Co-åkermanite (Ca2CoSi2O7) was studied in r2SCAN+U, where its unit cell volume equals 307.0 Å³ and its number of atoms in the cell equals 24.

Within optB88-vdW, dreyerite (bismuth vanadium tetraoxide) is found to have a unit-cell volume (Z = 4) of 358.9 Å³ and a volume per atom of 14.95 Å³.

trigonal BiSbTe2 (space group P3m1, trigonal) was studied in r2SCAN+rVV10, where its unit-cell volume equals 412.3 Å³ and its number of formula units Z equals 3.

MgFeTi4O10 (space group Amm2) was studied in r2SCAN+U, where its volume of the unit cell equals 368.3 Å³ and its number of formula units Z equals 2.

Within MACE-MPA-0 (machine-learned potential), orthorhombic MoGeSi (space group Cmcm, orthorhombic) is found to have a conventional cell volume (Z = 4) of 173.7 Å³.

monoclinic Ba2CuAgCd2S5 (space group Cm, monoclinic) was studied in r2SCAN+D3(BJ)-ATM, where its volume of the conventional unit cell equals 513.9 Å³, its number of atoms in the cell equals 22 and its volume per atom equals 23.36 Å³.

triclinic Ba2Ni3F12 (space group P-1, triclinic) was studied in r2SCAN+U, where its unit cell volume equals 238.3 Å³ and its number of formula units Z equals 1.

Within DFT-r2SCAN, Nb2Rh2GaSb (space group I-42d) is found to have a volume of the unit cell of 445.9 Å³, a number of atoms in the cell of 24 and a volume per atom of 18.58 Å³.

cubic Sc6In2O (space group Fm-3m, cubic) was studied in DFT-r2SCAN, where its cell volume V equals 726.1 Å³ and its number of formula units Z equals 4.

Within DFT-PBEsol, tetragonal WRhPt (space group I4mm, tetragonal) is found to have a cell volume (Z = 2) of 88.25 Å³.

Within DFT-r2SCAN, cubic Mn3SiN4 (space group P-43m, cubic) is found to have a unit cell volume of 86.32 Å³, a number of atoms in the cell of 8 and a volume per atom of 10.79 Å³.

orthorhombic HfNb11 (space group Immm, orthorhombic) was studied in MACE-MPA-0 (machine-learned potential), where its unit cell volume equals 445.7 Å³, its number of atoms in the cell equals 24 and its volume per atom equals 18.57 Å³.

ZrRuAl (space group P-62m) was studied in PET-OMat-S (machine-learned potential), where its conventional cell volume equals 154.7 Å³ and its number of atoms in the cell equals 9.

triclinic Rb13Fe17O32 (space group P1, triclinic) was studied in r2SCAN+U, where its cell volume equals 1040 Å³ and its number of formula units Z equals 1.

Within DFT-PBEsol, orthorhombic ordered Mg0.2Zn0.8Se0.2Te0.8 (space group Imm2, orthorhombic) is found to have a unit cell volume (20 atoms) of 555.0 Å³.

Within DFT-PBEsol, orthorhombic MgCdZn2O4 (space group Amm2, orthorhombic) is found to have a conventional cell volume of 214.1 Å³ and a number of formula units Z of 2.

Ti4TaC5 (space group I4/m) was studied in DFT-r2SCAN, where its unit cell volume equals 206.8 Å³ and its number of atoms in the cell equals 20.

Within DFT-r2SCAN, Au4Al (space group P4/m) is found to have a unit-cell volume (5 atoms) of 90.65 Å³.

rhombohedral CuTlO2 (space group R-3m, rhombohedral) was studied in DFT-r2SCAN, where its unit cell volume (hexagonal axes) equals 183.3 Å³ and its number of formula units Z equals 3.

Within DFT-PBEsol, L12 Ni3Pd (space group Pm-3m) is found to have a unit cell volume (Z = 1) of 46.15 Å³ and a volume per atom of 11.54 Å³.

tetragonal Mg2Sc3Hf (space group P4/mmm, tetragonal) was studied in DFT (LDA), where its cell volume (Z = 1) equals 130.6 Å³.

Within PET-MAD-S 1.6 (machine-learned potential), half-Heusler lithium zinc phosphide is found to have a unit cell volume of 186.2 Å³ and a number of atoms in the cell of 12.

Within DFT-r2SCAN, monoclinic La2Ru2Ge2C (space group C2/m, monoclinic) is found to have a cell volume V of 276.9 Å³ and a number of formula units Z of 2.

Within DFT-r2SCAN, NbCoNiAl (space group P42/mmc) (remark: doubtful) is found to have a cell volume V (Z = 2) of 105.2 Å³.